DFT results

With r2SCAN+U, we obtain for CoMnRuO6 (space group P42nm) a magnetic moment of 2.00 μB per formula unit.
Calculations on Mn8CaSrAs4 (space group No. 10) with DFT (PBEsol) (remark: doubtful; another spin order may be lower) yield a magnetic moment of 3.45 μB per formula unit.
Calculations on Cu3Ni4Co (space group No. 156) with DFT (r2SCAN) (remark: another spin order may be lower) yield a magnetic moment of 4.36 μB per formula unit.
With DFT (r2SCAN), we obtain for Sb2Ti2V2O11 (space group No. 12) (remark: another spin order may be lower) a magnetic moment of 1.99 μB per formula unit.
With BEEF-vdW, we obtain for NaFeO2 (sodium ferrite) (space group No. 46) a magnetic moment of 0.00 μB per formula unit.
Calculations on VRbF3 (space group No. 221) with r2SCAN+U yield a magnetic moment of 0.00 μB per formula unit.
Calculations on V2SrNaO6 (space group No. 123) with DFT (r2SCAN) (remark: another spin order may be lower) yield a magnetic moment of 0.94 μB per formula unit.
With mBEEF, we obtain for Pd3Co (space group No. 12) (remark: another spin order may be lower) a magnetic moment of 2.93 μB per formula unit.
Calculations on Th2SrN2F4 (space group No. 129) with DFT (r2SCAN) yield a magnetic moment of 0.00 μB per formula unit.
With DFT (PBEsol), we obtain for Ni4Fe3 (space group No. 12) (remark: another spin order may be lower) a magnetic moment of 10.38 μB per formula unit.
Calculations on CoZrF6 (cobalt hexafluorozirconate) (space group No. 38) with r2SCAN+U yield a magnetic moment of 0.00 μB per formula unit.
Calculations on Re3O5Cl8 (space group C2) with r2SCAN+rVV10 (remark: the magnetic order is undecided) yield a magnetic moment of 1.25 μB per formula unit.
With r2SCAN+U, we obtain for PtFeLi3O5 (space group No. 12) a magnetic moment of 0.00 μB per formula unit.
With r2SCAN+rVV10, we obtain for Mn2Ba3As2Te2 (space group No. 139) a magnetic moment of 0.00 μB per formula unit.
With DFT (PBEsol), we obtain for Al4Co5Si (space group No. 123) a magnetic moment of 1.17 μB per formula unit.
Calculations on SnCoRu2 (space group No. 131) with optB88-vdW (remark: another spin order may be lower) yield a magnetic moment of 2.13 μB per formula unit.